Simulation summary

Crystal  Space group  Method  Result
V₂CSb  P6₃/mmc  DFT-r2SCAN  volume of the conventional unit cell 109.0 Å³; number of formula units Z 2
Rb₂K₂AgAuAs₂  Pm  PET-MAD-S 1.6 (machine-learned potential)  conventional cell volume (Z = 2) 500.1 Å³
SmNdFe₁₇  R3m  DFT-PBE  conventional cell volume (hexagonal axes, Z = 3) 787.7 Å³
In₂Sn  C2/m  DFT-r2SCAN  unit cell volume (12 atoms) 321.2 Å³
GaAl₂N₃  Cmc2₁  PET-OMAD-S (machine-learned potential)  cell volume V 258.5 Å³; number of atoms in the cell 24; volume per atom 10.77 Å³
HfPdSb  P-62m  DFT-r2SCAN  unit cell volume 175.0 Å³; number of atoms in the cell 9
YNb(PO4)2(SO4)  Cc  DFT-r2SCAN  cell volume 1053 Å³; number of formula units Z 4; volume per atom 15.48 Å³
Ti₆NiS₂  P6̄2m  DFT-PBEsol  volume of the conventional unit cell 126.6 Å³; number of atoms in the cell 9
SiGe  P6₃mc  DFT (LDA)  unit cell volume 164.5 Å³; number of formula units Z 4
ordered Mg₀.₈Cd₀.₂S  I4/m  DFT-r2SCAN  volume of the unit cell (20 atoms) 364.4 Å³
BeZnPb₂As₄  I4̄2m  DFT-r2SCAN  unit cell volume 400.8 Å³; number of atoms in the cell 16
Si₃As₄O₁₂  P1  r2SCAN+rVV10  conventional cell volume (Z = 1) 271.9 Å³